DFT results

| Formula | Symmetry | Theory | Worst-axis ρ0λ [×10⁻¹⁶ Ω m²] |
|---|---|---|---|
| V2P5 | Pnma, no. 62 | r2SCAN | 41.2 |
| MgRh5Al4 | P4/mmm | r2SCAN | 27.9 |
| CaLiGe | Pnma, no. 62 | r2SCAN | 37.1 |
| Rh5Zr2MgB2 | P4/mbm, no. 127 | r2SCAN | 213 |